We ran HSEsol on In5AlP3Sb3 in P3m1, trigonal and found that its calculated E_gap is 0.00 eV. When C16H8Br2As2O2 in P2_1/c, monoclinic is calculated with TASK (remark: doubtful: the cells may differ in a second way, such as a distortion that only some of them made, so their differences needn't come from the stated change), the calculated E_gap is 1.03 eV. When YTe2 in C2/m, monoclinic is calculated with r2SCAN+rVV10, the calculated E_gap is 0.00 eV. When SrO in P6_3/mmc, hexagonal (+2% biaxial strain in the (11-20) plane) is calculated with DD-r2SCANH, the calculated E_gap is 5.48 eV. In experiments on unstrained SrO (Fm-3m), the band gap is 5.7 eV. When NaBaSbS3 in P21/c is calculated with HSE06, the calculated E_gap is 2.74 eV. We ran r2SCAN+U+rVV10 on Cs2MnI4 in P21/m and found that its calculated E_gap is 3.75 eV. We ran HSE06 on Re9CN2 in P-62m and found that its calculated E_gap is 0.00 eV. We ran G0W0 with spin-orbit coupling on Mg2SnSiP4 in I-4, tetragonal and found that its calculated E_gap is 2.56 eV. When Mo2Co in I4/mcm is calculated with r2SCAN, the calculated E_gap is 0.00 eV. When BaK2GeSSe3 in P1, triclinic (on the lattice of BaAg2GeSSe3) is calculated with GW (G0W0@r2SCAN), the calculated E_gap is 3.06 eV. We ran HSE03 on BaSBr in Immm, orthorhombic and found that its calculated E_gap is 3.19 eV. We ran r2SCAN on CaTi2SnO6 in Amm2, orthorhombic and found that its calculated E_gap is 1.95 eV. We ran r2SCAN on Ni8Pd2Cu in P-1, triclinic and found that its calculated E_gap is 0.00 eV. When Ac2(CN2)NCl in Cmmm, orthorhombic is calculated with HSE06, the calculated E_gap is 2.62 eV. When Fe3Ni2Pd in Cmmm, orthorhombic is calculated with HSE06, the calculated E_gap is 0.00 eV. When HfSbTe in Immm, orthorhombic is calculated with HSE06, the calculated E_gap is 0.00 eV.